crystal	space group	functional	result
Cs2Rb2Ag2PAs	Pm, #6	PBEsol	volume of the unit cell 261.6 Å³; number of atoms in the cell 8
CuSb2PtO6	R3, #146	MACE-MPA-0 (machine-learned potential)	volume of the unit cell (hexagonal axes, 30 atoms) 425.7 Å³
MoTa2W3	P2/m, #10	EAM (force field)	volume of the unit cell (6 atoms) 98.65 Å³
MgCdZnTe3	P63mc, #186	LDA	volume of the unit cell 370.7 Å³; number of atoms in the cell 12
CoNi2Cu	P4/mmm, #123	SevenNet-0 (machine-learned potential)	volume of the unit cell (Z = 1) 45.16 Å³
As2Te3	P-31c	r2SCAN+rVV10	volume of the unit cell (70 atoms) 2057 Å³
NaTh2N3	Immm, #71	r2SCAN+rVV10	volume of the unit cell 203.0 Å³; number of formula units Z 2
Th2CP	R-3m, #166	r²SCAN	volume of the unit cell (hexagonal axes) 267.6 Å³; number of atoms in the cell 12
ZnSiS3	Cc	PBEsol	volume of the unit cell (Z = 4) 406.5 Å³; volume per atom 20.33 Å³
Ti2SiGe	C2/m, #12	PBE	volume of the unit cell 123.7 Å³; number of formula units Z 2
Mg2Hf2Zr3O12	P1	PBE	volume of the unit cell (Z = 1) 223.2 Å³; volume per atom 11.75 Å³
MgHgPbSnTe4	P2/m, #10	PBEsol	volume of the unit cell 235.7 Å³; number of formula units Z 1